When Sc5Pt2Au2 (Cmce) is calculated with r2SCAN, the mean Bader atomic volume of scandium is 11.4 Å3, the mean Bader atomic volume of platinum is 29.4 Å3 and the mean Bader atomic volume of gold is 32.6 Å3. We ran r2SCAN+rVV10 on AgInSn2Se6 (C2/c) and found that its mean Bader atomic volume of silver is 20.9 Å3, its mean Bader atomic volume of indium is 21.4 Å3, its mean Bader atomic volume of tin is 21.6 Å3 and its mean Bader atomic volume of selenium is 33.4 Å3. When VCr3Ga2C2 (P3m1) is calculated with r2SCAN, the mean Bader atomic volume of vanadium is 9.4 Å3, the mean Bader atomic volume of chromium is 9.7 Å3, the mean Bader atomic volume of gallium is 16.7 Å3 and the mean Bader atomic volume of carbon is 9.9 Å3. When Ti5Pt (Cmmm) is calculated with r2SCAN, the mean Bader atomic volume of titanium is 14.5 Å3 and the mean Bader atomic volume of platinum is 27.1 Å3. We ran r2SCAN on CaAg5Sn2 (Immm) and found that its mean Bader atomic volume of calcium is 16.1 Å3, its mean Bader atomic volume of silver is 21.9 Å3 and its mean Bader atomic volume of tin is 25.9 Å3. We ran r2SCAN on Ta4Nb5Rh2 (C2/m) and found that its mean Bader atomic volume of tantalum is 17.0 Å3, its mean Bader atomic volume of niobium is 16.3 Å3 and its mean Bader atomic volume of rhodium is 19.7 Å3. When SrPtGa2Ge (Imm2) is calculated with r2SCAN, the mean Bader atomic volume of strontium is 18.3 Å3, the mean Bader atomic volume of platinum is 25.2 Å3, the mean Bader atomic volume of gallium is 17.6 Å3 and the mean Bader atomic volume of germanium is 21.3 Å3. When Co3Cr3Sb2O16 (P1) is calculated with r2SCAN+U, the mean Bader atomic volume of cobalt is 7.1 Å3, the mean Bader atomic volume of chromium is 6.9 Å3, the mean Bader atomic volume of antimony is 9.2 Å3 and the mean Bader atomic volume of oxygen is 12.3 Å3. When K6OS2 (P2_1/c) is calculated with r2SCAN+rVV10, the mean Bader atomic volume of potassium is 24.0 Å3, the mean Bader atomic volume of oxygen is 19.8 Å3 and the mean Bader atomic volume of sulfur is 47.5 Å3. When Li5GeP3 (P2_1/c) is calculated with r2SCAN, the mean Bader atomic volume of lithium is 3.8 Å3, the mean Bader atomic volume of germanium is 16.3 Å3 and the mean Bader atomic volume of phosphorus is 36.1 Å3. We ran r2SCAN+rVV10 on C14H14AgN5O2 (P2/c) and found that its mean Bader atomic volume of silver is 21.2 Å3, its mean Bader atomic volume of carbon is 9.5 Å3, its mean Bader atomic volume of oxygen is 16.2 Å3, its mean Bader atomic volume of nitrogen is 12.7 Å3 and its mean Bader atomic volume of hydrogen is 6.6 Å3. When Li3CoGa3O8 (R-3m) is calculated with r2SCAN+U, the mean Bader atomic volume of lithium is 3.0 Å3, the mean Bader atomic volume of cobalt is 6.6 Å3, the mean Bader atomic volume of gallium is 6.9 Å3 and the mean Bader atomic volume of oxygen is 12.8 Å3. When C15H11N3O4S (P21) is calculated with r2SCAN+rVV10, the mean Bader atomic volume of carbon is 10.5 Å3, the mean Bader atomic volume of hydrogen is 5.9 Å3, the mean Bader atomic volume of oxygen is 17.1 Å3, the mean Bader atomic volume of nitrogen is 11.8 Å3 and the mean Bader atomic volume of sulfur is 5.5 Å3. We ran r2SCAN on V4C2SbAs (P-6m2) and found that its mean Bader atomic volume of vanadium is 9.1 Å3, its mean Bader atomic volume of carbon is 11.6 Å3, its mean Bader atomic volume of antimony is 23.3 Å3 and its mean Bader atomic volume of arsenic is 18.7 Å3. When Cs2LiWF6 (Pmmn) is calculated with r2SCAN+U, the mean Bader atomic volume of cesium is 31.1 Å3, the mean Bader atomic volume of lithium is 3.5 Å3, the mean Bader atomic volume of tungsten is 13.4 Å3 and the mean Bader atomic volume of fluorine is 15.4 Å3. When EuSn3 (Pm-3m) is calculated with r2SCAN, the mean Bader atomic volume of europium is 20.1 Å3 and the mean Bader atomic volume of tin is 29.2 Å3. When C7H14MnO12 (P-1) is calculated with r2SCAN+U+rVV10, the mean Bader atomic volume of manganese is 10.0 Å3, the mean Bader atomic volume of hydrogen is 2.3 Å3, the mean Bader atomic volume of carbon is 7.7 Å3 and the mean Bader atomic volume of oxygen is 16.9 Å3. We ran r2SCAN+U on SrLaMnTiO6 (P2/c) and found that its mean Bader atomic volume of strontium is 15.5 Å3, its mean Bader atomic volume of lanthanum is 17.5 Å3, its mean Bader atomic volume of manganese is 7.4 Å3, its mean Bader atomic volume of titanium is 6.7 Å3 and its mean Bader atomic volume of oxygen is 12.2 Å3. When Ca2PuTiN4 (P2/m) is calculated with r2SCAN, the mean Bader atomic volume of calcium is 11.7 Å3, the mean Bader atomic volume of plutonium is 15.8 Å3, the mean Bader atomic volume of titanium is 8.4 Å3 and the mean Bader atomic volume of nitrogen is 14.5 Å3. When MgRh2In2 (P4/mbm) is calculated with r2SCAN, the mean Bader atomic volume of magnesium is 7.2 Å3, the mean Bader atomic volume of rhodium is 22.4 Å3 and the mean Bader atomic volume of indium is 18.6 Å3. When Ti3Fe (Cmcm) is calculated with r2SCAN, the mean Bader atomic volume of titanium is 13.9 Å3 and the mean Bader atomic volume of iron is 20.9 Å3. We ran r2SCAN+rVV10 on CuAl5Po8 (C2) and found that its mean Bader atomic volume of copper is 18.6 Å3, its mean Bader atomic volume of aluminum is 11.4 Å3 and its mean Bader atomic volume of polonium is 48.2 Å3. We ran r2SCAN on Ti3ZnIn (C2/m) and found that its mean Bader atomic volume of titanium is 14.2 Å3, its mean Bader atomic volume of zinc is 20.0 Å3 and its mean Bader atomic volume of indium is 24.7 Å3. We ran r2SCAN on PuPdPt2 (P4/mmm) and found that its mean Bader atomic volume of plutonium is 16.7 Å3, its mean Bader atomic volume of palladium is 16.1 Å3 and its mean Bader atomic volume of platinum is 18.9 Å3.